Computed values

1. Na2Cu2Si4O11 (P-1): DFT-r2SCAN average on-site force constant of Na 55 N/m, average on-site force constant of Cu 230 N/m, average on-site force constant of Si 750 N/m, average on-site force constant of O 344 N/m
2. elpasolite Rb₂NaErF₆: DFT-r2SCAN elastic stiffness constant C11 84.3 GPa, elastic stiffness constant C12 21.1 GPa, elastic stiffness constant C44 19.9 GPa
3. KAg₂SbS₃ (P1̄, #2): vdW-DF3-opt2 E_f -0.47 eV per atom
4. ordered Cd₀.₅Zn₀.₅Te (Cm, #8), n-type conduction: HSE06 + spin-orbit coupling max. power factor/τ (T = 300 K) 1.3 ×10¹⁰ W/(m K² s), max. power factor/τ (T = 600 K) 3.5 ×10¹⁰ W/(m K² s), max. power factor/τ (T = 900 K) 7.3 ×10¹⁰ W/(m K² s)